Formula, Symmetry, System, Functional, Result
orthorhombic Y₄GeO₈, "Pnma, no. 62", "Cl_{O} center, 4c position, (x, y, z) = (0.12, 0.25, 0.78)", r²SCAN with HSE06 band edges, transition level ε(+/-) measured from the VBM 3.57 eV; transition level ε(+/-) measured down from the CBM 1.44 eV
hexagonal MgMo₂C₃, "P6₃/mmc, no. 194", -, PBEsol, net spin moment 0.00 μB per atom
SnSO4, Pnma, -, r²SCAN+rVV10, net spin moment 0.00 μB per atom
orthorhombic BaNiZrS₃, "Cmcm, no. 63", -, HSE06, theoretical band gap 0.31 eV
monoclinic Ba₂P₇I, "P2₁/m, no. 11", 300 K, r²SCAN+rVV10, phonon frequency below which 50% of the heat is carried for a grain size of 100 nm 43 1/cm; phonon frequency below which 90% of the heat is carried for a grain size of 100 nm 89 1/cm
cubic MgNi₄Cu, "F-43m, no. 216", -, r²SCAN, "unscreened Drude plasma energy 4.51 eV; lowest plasmon excitation energy 11.22 eV; plasmonic FOM (−Re ε/Im ε) at 633 nm 0.58; total solar absorptance of an opaque surface 32 %; visible light transmittance of a 10 nm film 28 %; mean ε2 over 800–2500 nm (interband only, no Drude term) 51"
monoclinic Yb(CH₃ON)₂(HCO₂)₃, "C2, no. 5", -, r²SCAN, m(Yb) 0.94 μ_B
tetragonal MgSc₃Pd₂, "P4/mmm, no. 123", -, HSE06, bulk modulus B 79 GPa
tetragonal Er₄Co₃Ga₁₆, "P4/mmm, no. 123", -, r²SCAN, bulk resistivity times mean free path along the axis where the product is largest 96.8 ×10⁻¹⁶ Ω m²
triclinic Ni₂Pd₆Au₃, "P-1, no. 2", -, r²SCAN, atomic volume 15.1 Å³ per atom
rhombohedral HgGa₄P₄Se, "R3m, no. 160", "Ni_{Ga} center, Wyckoff position 3a (0, 0, 0.59)", r²SCAN with HSE06 band edges, "zero-phonon line energy E_ZPL for capture of a hole by the defect with charge -2 1.07 eV; relaxation energy E_rel (hole capture, initial charge -2) 0.20 eV; average phonon energy for hole capture in charge state -2 27 meV; lower limit on the Huang–Rhys factor for hole capture by a center of charge -2 7.5; classical hole capture barrier (q = -2) 0.92 eV; free-to-bound emission peak (radiative hole capture, initial q = -2) 0.87 eV"
CuAl, P212121, -, r²SCAN, bulk resistivity times mean free path along the axis where the product is largest 23.0 ×10⁻¹⁶ Ω m²